Calculated properties

| crystal | functional | conventional cell volume [Å³] | number of formula units Z |
|---|---|---|---|
| chalcopyrite AlCuS2 | PBEsol | 289.2 | 4 |